DFT results

DFT-HSE06 gives orthorhombic Al1 N1 O1 Zn1 (Pna21) a κL along a at room temperature (HSE06, BTE) of 15.17 W m-1 K-1, a b-axis lattice thermal conductivity at room temperature (HSE06, phonon BTE) of 15.20 W m-1 K-1, a κL,c (300 K, BTE, HSE06) of 19.64 W m-1 K-1, a Λ50 at room temperature (phonon BTE, HSE06) of 203.7 nm, an isotropic average of κl at room temperature in the absence of isotopic disorder (HSE06 Boltzmann transport calculation) of 16.99 W m-1 K-1 and a HSE06-BTE ratio of four-phonon to total scattering for heat-conducting modes at room temperature of 7.4 %.